Computed values

- SrNi4P6 in C2/c: r²SCAN shifted to the HSE06 gap theoretical onset above band gap 0.10 eV, onset of direct absorption at 10 per μm 1.20 eV, direct absorption at 589 nm 51 per μm, efficiency of an ideal solar cell 0.5 μm thick by direct absorption 18.2 %
- GeH₂F₂ in C2/m: LDA (remark: doubtful: it relaxed to a cell whose proportions differ from the given one's by over 8%) theoretical band gap 2.41 eV
- RbHg2GaTe4 in I222: HSE06 theoretical smallest direct gap 1.979 eV, hole mass (harmonic mean over directions) 1.143 m_e
- Dy₂MoO₅ in P2/m: r2SCAN shear modulus 65 GPa, Young's modulus 173 GPa
- RhPt in P4/nmm: PBEsol lowest optical phonon at the zone centre (negative if imaginary) 88.98 cm⁻¹, resistivity from phonons at 300 K (in the basal plane) 6.977 μΩ cm, resistivity from phonons at 300 K (along c) 8.891 μΩ cm, electron-phonon coupling constant λ 0.381, electrons' mean free path at 300 K 6.564 nm
- KPd₂F₅ in Pnma: r2SCAN mean on site force constant (K) 27 N/m, mean on site force constant (Pd) 304 N/m, mean on site force constant (F) 115 N/m
- La₂MgNi₃P₄ in P-4m2: r2SCAN interband ε2 (0.5 eV) 46, interband ε2 (0.75 eV) 27, interband ε2 (1 eV) 20, interband ε2 (1.25 eV) 16, interband ε2 (1.5 eV) 15, interband ε2 (2 eV) 14
- TiMoS₄ in R3m, -2.4% uniaxial strain along [1-100]: HSE06+D3(BJ) density of states within about 0.2 eV of the Fermi level 0.119 states/eV per atom, energy relative to the unstrained cell 6.266 meV/atom, uniaxial stress, positive in tension -4.919 GPa
- MnAu₅ in Cmmm: r2SCAN magnetic moment 0.00 μB/atom
- Gd₅Sn₄ in Pnma: r2SCAN magnetic moment 4.22 μB/atom
- KLiSnS₂ in C2/m: HSE06 theoretical band gap 2.43 eV
- anti-Ruddlesden-Popper Ca₄Sb₂O, missing Sb atom (VSb): r²SCAN+rVV10 with HSE06 band edges (remark: further charges may be stable) zero phonon line (electron capture at charge +2) 0.96 eV, relaxation energy (electron capture at charge +2) 0.36 eV, mean phonon energy (electron capture at charge +2) 28 meV, lower bound on the Huang Rhys factor (electron capture at charge +2) 12.8, classical barrier to nonradiative capture (electron capture at charge +2) 0.25 eV, emission peak if radiative (electron capture at charge +2) 0.60 eV
- ε-silver vanadium oxide, missing O atom (Va_O), site 4i at 0.18 0 0.02, in equilibrium with the phases into which the crystal would decompose: r²SCAN with HSE06 band edges (remark: further charges may be stable) formation energy with Fermi level at valence band top (charge +2) -1.50 eV, formation energy with Fermi level at valence band top (charge +1) -0.01 eV
- YAu₇Ga₅ in Imm2: r2SCAN volume 17.9 Å³/atom
- Cu2ZnO4 in I41/amd, (105) surface: r²SCAN+U (remark: may be polar) surface energy 0.91 J/m2
- YCu3Co4O12 in Im-3: r²SCAN+U volume 8.9 Å³/atom